First-principles data

formula & space group & functional & result \\
\hline
monoclinic Pd$_{8}$SnBi$_{2}$ & C2/m & r2SCAN & shortest Pd–Sn bond length 2.73 angstrom; shortest Pd–Bi bond length 2.75 angstrom \\
Sc4InAl3 & Pmma & r2SCAN & shortest Sc–Al bond length 2.94 angstrom; shortest Sc–In bond length 3.02 angstrom \\
orthorhombic Cs$_{3}$HgBr$_{5}$ & Pnma & r2SCAN+rVV10 & shortest Hg–Br bond length 2.60 angstrom; shortest Cs–Br bond length 3.47 angstrom \\
trigonal La$_{2}$LuS$_{3}$ & P$\bar{3}$m1 & r2SCAN & shortest Lu–S bond length 2.72 angstrom; shortest La–S bond length 2.90 angstrom \\
orthorhombic IrInSn$_{3}$ & Pmma & r2SCAN & shortest Ir–Sn bond length 2.72 angstrom; shortest Ir–In bond length 2.78 angstrom \\
CdBe2Se3 & Fdd2 & r2SCAN & shortest Be–Se bond length 2.21 angstrom; shortest Cd–Se bond length 2.60 angstrom \\
ZnInVCl6 & C2 & r2SCAN+U+rVV10 & shortest V–Cl bond length 2.36 angstrom; shortest Zn–Cl bond length 2.43 angstrom; shortest In–Cl bond length 3.07 angstrom \\
rhombohedral PaOCl & R$\bar{3}$m & r2SCAN+rVV10 & shortest Pa–O bond length 2.28 angstrom; shortest Pa–Cl bond length 2.94 angstrom \\
orthorhombic V$_{3}$GeN & Cmcm & r2SCAN & shortest V–N bond length 1.96 angstrom; shortest V–Ge bond length 2.55 angstrom \\
tetragonal LaFe$_{4}$Ge$_{6}$ & I$\bar{4}$2m & r2SCAN & shortest Fe–Ge bond length 2.32 angstrom; shortest La–Ge bond length 3.14 angstrom \\
tetragonal VCuAu & P4/nmm & r2SCAN & distance between nearest copper atoms 2.49 angstrom; distance between nearest gold atoms 2.71 angstrom; distance between nearest vanadium atoms 2.71 angstrom \\
pretulite (ScPO$_{4}$) & - & r2SCAN & shortest P–O bond length 1.54 angstrom; shortest Sc–O bond length 2.16 angstrom \\
rhombohedral SrAu$_{2}$Ga & R$\bar{3}$m & r2SCAN & shortest Au–Ga bond length 2.68 angstrom; shortest Sr–Au bond length 3.32 angstrom \\
monoclinic C$_{6}$H$_{6}$F$_{4}$N$_{2}$O$_{3}$ & P2$_{1}$ & r2SCAN+rVV10 & shortest H–O bond length 0.98 angstrom; shortest H–N bond length 1.02 angstrom; shortest C–H bond length 1.08 angstrom; shortest C–O bond length 1.24 angstrom; shortest C–F bond length 1.34 angstrom \\
NaBr3 & Pnma & r2SCAN+rVV10 & distance between nearest bromine atoms 2.48 angstrom; shortest Na–Br bond length 2.92 angstrom \\
tetragonal ScZr$_{4}$N$_{5}$ & I4/m & r2SCAN & shortest Sc–N bond length 2.26 angstrom; shortest Zr–N bond length 2.27 angstrom \\